r²SCAN+rVV10 predicts that K5BaZrAs4 (Cc, monoclinic) has a unit cell volume (Z = 4) of 1554 Å³. MACE-MPA-0 (machine-learned potential) predicts that GaB2N2P (P3m1, trigonal) has a volume of the conventional unit cell (6 atoms) of 57.87 Å³ and a volume per atom of 9.645 Å³. GGA-PBE predicts that beta-Si3N4 (P63/m) has a volume of the unit cell of 150.1 Å³ and a number of formula units Z of 2. r²SCAN gives Sr3Mo4O13 (I4/mmm, tetragonal) a conventional cell volume of 508.8 Å³ and a number of formula units Z of 2.